Simulation summary

* Pb5S2Se3 in R3m: r²SCAN volume of the conventional unit cell (hexagonal axes) 1097 Å³, number of atoms in the cell 30, volume per atom 36.58 Å³